Simulation summary

According to HSE06, monoclinic CdPbHg4Se2Te4 [C2, monoclinic] has a calculated smallest direct gap of 1.935 eV and a hole mass (harmonic mean over directions) of 1.358 m_e.